Computed values

- Cd3InGa2Sb3S3 (Cm): optPBE-vdW formation energy referenced to the R3m phases of CdGaSbS and CdInSbS -0.742 meV atom⁻¹